First-principles data

Calculations on Al5P2Sb3 [R3m] with PBE0-1/3 yield a conventional cell volume (hexagonal axes) of 761.0 Å³ and a number of formula units Z of 3.

With r2SCAN, we obtain for In5GaS8 [I-4, tetragonal] a conventional cell volume (28 atoms) of 656.5 Å³ and a volume per atom of 23.45 Å³.

With PBEsol, we obtain for PbPtO4 [I41md, tetragonal] a conventional cell volume of 296.9 Å³, a number of atoms in the cell of 24 and a volume per atom of 12.37 Å³.

Calculations on Zr4S3Se2Te3 [P3m1, trigonal] with r²SCAN+rVV10 yield a unit cell volume (12 atoms) of 317.4 Å³.

With r2SCAN, we obtain for B2 ScAl a cell volume of 38.28 Å³ and a number of atoms in the cell of 2.

With PBEsol, we obtain for MoAu4 [C2/m] a cell volume (Z = 2) of 166.6 Å³.

Calculations on ThOF2 [P63/mmc, hexagonal] with PBE yield a cell volume V of 105.8 Å³ and a number of formula units Z of 2.

With r2SCAN, we obtain for Al4AsSb3 [Pc, monoclinic] a unit cell volume of 444.1 Å³, a number of formula units Z of 2 and a volume per atom of 27.76 Å³.

With PBE, we obtain for DyTl [P4/mmm] a volume of the conventional unit cell of 54.44 Å³, a number of atoms in the cell of 2 and a volume per atom of 27.22 Å³.

With r2SCAN, we obtain for Li3P [P6/mmm, hexagonal] a cell volume V (Z = 1) of 79.00 Å³ and a volume per atom of 19.75 Å³.

Calculations on Zn3AsCl3 [Pm] with PBEsol yield a conventional cell volume (Z = 1) of 175.2 Å³.

Calculations on Cd3HgS2Te2 [P3m1, trigonal] with AM05 yield a unit cell volume (8 atoms) of 238.7 Å³.

With PBEsol, we obtain for L12 TiPd3 [Pm-3m] a unit cell volume of 57.78 Å³ and a number of formula units Z of 1.

With r²SCAN+rVV10, we obtain for BiRhF8 [P-1, triclinic] a cell volume V (Z = 2) of 274.4 Å³.

With PET-OMat-S (machine-learned potential), we obtain for In2AlGaB2As6 [P1] a unit-cell volume of 259.7 Å³ and a number of atoms in the cell of 12.

Calculations on Ba3PdRu2O9 [P63/mmc, hexagonal] with r2SCAN yield a unit cell volume of 423.3 Å³ and a number of formula units Z of 2.

With Stillinger-Weber (force field), we obtain for Zn4SeS3 [P-43m, cubic] a unit cell volume (8 atoms) of 166.5 Å³.

With r2SCAN, we obtain for TaRe2B6 [R-3m, rhombohedral] a cell volume (hexagonal axes, 54 atoms) of 502.2 Å³.

Calculations on spinel MnIn2O4 with SevenNet-0 (machine-learned potential) (remark: not the ground state) yield a unit cell volume (56 atoms) of 772.8 Å³ and a volume per atom of 13.80 Å³.

With PBEsol, we obtain for La2NiSn4 [Amm2, orthorhombic] a volume of the unit cell (Z = 2) of 353.8 Å³ and a volume per atom of 25.27 Å³.

Calculations on ZnFe2S3 [Cmc21, orthorhombic] with r2SCAN yield a cell volume (24 atoms) of 465.1 Å³.

With r²SCAN+rVV10, we obtain for C32H28N2O6S2 [P-1, triclinic] a unit cell volume (70 atoms) of 662.2 Å³ and a volume per atom of 9.460 Å³.

With HSE06, we obtain for CsNaSe [P-6m2, hexagonal] a unit-cell volume (3 atoms) of 108.8 Å³ and a volume per atom of 36.27 Å³.

Calculations on Nb4W2CoPt [R-3m] with MACE-MPA-0 (machine-learned potential) yield a volume of the unit cell (hexagonal axes) of 394.3 Å³, a number of atoms in the cell of 24 and a volume per atom of 16.43 Å³.